DFT-PBEsol run on Zr4MgSn [I422], on the lattice of Zr4AlSn finished: resistivity times mean free path, ρλ (along c) = 13.78 10⁻¹⁶ Ω m²
DFT-PBEsol run on AuSe₂ [P6₃/mmc] finished: resistivity times mean free path, ρλ (along c) = 8.420 10⁻¹⁶ Ω m²
DFT-r2SCAN run on ZnSc₄Zr [P4/mmm] finished: resistivity times mean free path, ρλ (along c) = 18.97 10⁻¹⁶ Ω m²
DFT-r2SCAN run on SrAuIn₂Ge [I4mm] finished: resistivity times mean free path, ρλ (along c) = 55.88 10⁻¹⁶ Ω m²
DFT-r2SCAN run on ordered Ba₀.₅Sr₀.₅GaSn [P4mm], same cell size and shape as BaSrGa₂Al₂ finished: resistivity times mean free path, ρλ (along c) = 40.30 10⁻¹⁶ Ω m²
DFT-r2SCAN run on SrMgZn₂Al₂ [P-3m1] finished: resistivity times mean free path, ρλ (along c) = 19.22 10⁻¹⁶ Ω m²
DFT-r2SCAN run on BaPtCu4 [P-6m2] finished: resistivity times mean free path, ρλ (along c) = 17.10 10⁻¹⁶ Ω m²
DFT-r2SCAN run on NiSi₂ [I4/mcm] finished: resistivity times mean free path, ρλ (along c) = 16.92 10⁻¹⁶ Ω m²
DFT-PBEsol run on TiNi2Al3 [P-3m1], on the lattice of CoNi2Al3 finished: resistivity times mean free path, ρλ (along c) = 8.117 10⁻¹⁶ Ω m²
DFT-r2SCAN run on La₂RhCuC [P4/mmm], same cell size and shape as La₂RhAuC finished: resistivity times mean free path, ρλ (along c) = 16.94 10⁻¹⁶ Ω m²
DFT-r2SCAN run on SrMg2PtGe [I4mm] finished: resistivity times mean free path, ρλ (along c) = 10.74 10⁻¹⁶ Ω m²